First-principles data

Zn3Hf/a-SiO2 stack by r2SCAN (remark: a learned potential made the glass) -> effective work function 3.883 eV, work function of the parted electrode 4.050 eV, unrelaxed work of separation 0.498 J/m²
crystalline NbTaC2/a-HfSiO4 stack, with 7 O/nm² at the interface by r2SCAN (remark: a learned potential made the glass; this method failed its lab check) -> effective work function 4.421 eV
BeTc on amorphous HfO2 by r2SCAN (remark: a learned potential made the glass; this method failed a lab check: effective work function on HfO₂) -> effective work function 3.919 eV